- Ba$_3$Te$_4$Y (space group P2/c, #13): r²SCAN+rVV10 tellurium 5p band centre (filled states only, Fermi level at zero) -3.56 eV
- HfNb6Mo2 (space group C2/m): DFT-r2SCAN shear modulus G 39.0 GPa, Young's modulus 109 GPa, Poisson's ratio (μ) 0.40, ρ 9.61 g cm⁻³, bulk modulus of elasticity 179 GPa, universal anisotropy factor A$_U$ 2.1
- AgAu$_3$Ba$_2$Ge$_4$ (space group P$\bar{4}$m2, #115): DFT-r2SCAN ε$_2$^inter(0.5 eV) 61, ε$_2$^inter(0.75 eV) 36, ε$_2$^inter(1 eV) 20, ε$_2$^inter(1.25 eV) 21, ε$_2$^inter(1.5 eV) 18, ε$_2$^inter(2 eV) 12
- Ba$_2$S$_5$ZnZr (space group Cmc2$_1$, #36), n-type conduction: r²SCAN + SOC absolute Seebeck coefficient S(T = 300 K) at doping level N = 1e+18 cm⁻³ -502 μV K⁻¹, absolute Seebeck coefficient S(T = 300 K) at doping level N = 1e+19 cm⁻³ -307 μV K⁻¹, absolute Seebeck coefficient S(T = 300 K) at doping level N = 1e+20 cm⁻³ -129 μV K⁻¹, absolute Seebeck coefficient S(T = 300 K) at doping level N = 1e+21 cm⁻³ -20 μV K⁻¹
- Gd$_5$O$_{24}$Y$_{11}$ (space group P1, #1): DFT-r2SCAN electron effective mass along an axis tilted 13 degrees from [1$\bar{1}$$\bar{1}$] 0.64 m₀, m$_e$* (17° from c*) 0.65 m₀, electron effective mass along an axis tilted 9 degrees from [110] 0.66 m₀
- C$_8$H$_{11}$Cl$_3$CuN$_4$O$_3$ (space group P$\bar{1}$, #2): r²SCAN+rVV10 J$_s$ 0.036 T
- Ga$_5$SnSr$_2$ (space group Cmcm, #63): DFT-r2SCAN cell volume per atom 23.9 Å^3/atom
- ordered In$_{0.2}$Al$_{0.8}$N (space group I$\bar{4}$, #82): PET-OMAD-S (machine-learned potential) lowest optical-branch frequency at the BZ center (negative for an imaginary mode) 189.7 cm^-1, isotropic average of the lattice thermal conductivity tensor at room temperature 68.76 W/m·K, lattice thermal conductivity perpendicular to the c axis at room temperature 72.12 W/m·K, c-axis κ$_{lat}$ at room temperature 62.06 W/m·K, average lattice thermal conductivity of the isotopically pure crystal at room temperature 68.97 W/m·K
- Mo$_8$P$_5$ (1 0 0) surface (space group Pm, #6), P termination above 2 Mo: DFT-r2SCAN workfunction 4.98 eV
- monoclinic sodium antimony disulfide (space group C2/c, #15), holes in the valence band: HSE06 + SOC peak relaxation-time-normalized power factor at room temperature 2.8 ×10¹⁰ W/(m K² s), peak relaxation-time-normalized power factor at 600 K 11 ×10¹⁰ W/(m K² s), peak relaxation-time-normalized power factor at 900 K 21 ×10¹⁰ W/(m K² s)
- Ge$_2$Ir$_3$Mg$_2$ (space group R$\bar{3}$m, #166): DFT-r2SCAN resistivity × MFP, worst axis 45.4 ×10⁻¹⁶ Ω m²
- Cd$_2$HfO$_4$ (space group Pnma, #62): DFT-r2SCAN ρ 8.62 g cm⁻³, decomposition energy (negative if stable) 94 meV atom⁻¹, cohesive energy E$_c$ 5.09 eV per atom
- N$_2$TaY (space group P6$_3$/mmc, #194): optB88-vdW lowest optical-branch frequency at the BZ center (negative for an imaginary mode) 93.74 cm^-1
- ordered Si$_{0.5}$Ge$_{0.5}$O$_2$ (space group P2/c, #13): DFT-r2SCAN calculated VBM–CBM gap 4.28 eV
- ilmenite-type CuVO3 (space group R-3), interstitial H: r²SCAN with HSE06 band edges luminescence band width at room temperature for capture of a hole by the defect with charge 0 0.30 eV
- Al$_2$HfIr (space group Cmcm, #63): DFT-r2SCAN enthalpy of formation -0.84 eV per atom
- Ba2BiVO6 (space group Cmc21): DFT-r2SCAN calculated energy gap of the non-polar reference 3.17 eV
- AgLaZn$_3$ (space group Cmcm, #63): DFT-r2SCAN unscreened Drude plasma energy 4.02 eV, minimum principal-axis bare plasma energy ħω_p,min 3.39 eV, lowest plasmon frequency 11.68 eV, quasi-static Q$_{LSPR}$ (−ε$_1$/ε$_2$) at 633 nm 0.43, absorptance averaged over the solar spectrum in the opaque limit 34 %, visible transmittance T$_{vis}$ at a film thickness of 10 nm 30 %
- Sr$_x$Ca$_{1-x}$SnO$_3$ (x = 0.5)/LaGa$_x$Sc$_{1-x}$O$_3$ (x = 0.5) interface, strained to SrZr$_{0.5}$Ti$_{0.5}$O$_3$ (001): a dielectric-dependent hybrid + SOC barrier height for holes going from the first layer to the second layer -0.735 eV, calculated band gap of the first layer 4.596 eV, calculated band gap of the second layer 6.485 eV
- TiCl3 (space group C2/m): r²SCAN+U+rVV10 electron effective mass parallel to the layers 11 m₀, density of states effective mass for electrons 14 m₀, 300 K effective density of conduction-band states N$_C$ 1.3e+21 per cm³, ΔE to next CB (same spin) 0.00 eV, effective mass of a hole (m*$_h$) 17 m₀, hole mass m$_h$ along the layers 12 m₀
- AtCl$_2$I (space group P$\bar{1}$, #2), pressurized to 1 GPa: HSE06+D3 lattice parameter a 5.391 Å, b lattice parameter 5.746 Å, length of lattice vector c 9.236 Å, ρ 4.947 g cm⁻³, mean nearest-neighbour distance 2.557 Å, shortest I–X distance (X in the first shell) 2.431 Å
- Lu$_3$W on a HfO$_2$ substrate: r²SCAN with HSE06 band edges (remark: a learned potential made the glass; doubtful) p-type SBH 4.547 eV
- Ni5Be4Si2 (space group Immm), (011) surface, no spin: DFT-r2SCAN E$_{surf}$ 2.21 J/m2
- AgAu$_2$Sr$_5$ (space group I4/mcm, #140): DFT-r2SCAN n(Ag 4d) per atom summed over filled states 9.9, silver 4d band centre (filled states only, Fermi level at zero) -4.68 eV, n(Au 5d) per atom summed over filled states 9.9, gold 5d band centre (filled states only, Fermi level at zero) -4.81 eV
- As$_6$CdMg$_2$SSi$_3$Zn (space group P1, #1): r²SCANh electronic dielectric constant 8.34, lowest optical phonon frequency at Γ 70 cm^-1, highest zone-centre vibrational frequency including the LO shift 421 cm^-1
- Ca$_2$In$_2$Y (space group P4/mbm, #127): DFT-r2SCAN closest In–In contact distance 3.13 Å, Ca–In nearest-neighbor distance 3.21 Å, Y–In nearest-neighbor distance 3.39 Å
- KO$_8$ (space group P1, #1): r²SCAN+rVV10 shifted to the HSE06 gap refractive index in the long-wavelength limit 2.36, electronic dielectric constant 5.55, double refraction at long wavelengths 0.876, double refraction for 589 nm light 1.036, direct-transition absorption onset at α = 1 × 10⁴ cm⁻¹ 0.80 eV
- MoP$_3$TaW (space group R3, #146): PET-OMat-S (machine-learned potential) incompressibility 207 GPa
- BiPPb$_2$Sn$_2$Te$_4$ (0 1 0) surface (space group Cm, #8): DFT-r2SCAN E$_{surf}$ 0.35 J/m2
- Ac$_2$N$_2$S$_2$Zr (space group I4/mmm, #139): DFT-HSE06 calculated VBM–CBM gap 1.90 eV
- zinc phosphorus trisulfide (space group C2/m, #12): revPBE+D3 cell volume per atom 18.6 Å^3/atom
- CeScSi-type GdGeTi: DFT-r2SCAN n(Ge 4s) per atom summed over filled states 1.4, germanium 4s band centre (filled states only, Fermi level at zero) -8.48 eV, n(Ge 4p) per atom summed over filled states 3.2, germanium 4p band centre (filled states only, Fermi level at zero) -2.24 eV